With r2SCAN, we obtain for CaLa₅Se₈ (I4̄, #82) (remark: the crystal is unstable) an energy released on reaction with solid magnesium of 0.35 eV per Mg atom.